Computed values

[vdW-DF3-opt2] monoclinic CaN₂Cl₂ (C2/m), +2.4% biaxial strain parallel to (001): energy relative to the unstrained cell = 2.889 meV/atom, mean in-plane stress, positive in tension = 0.798 GPa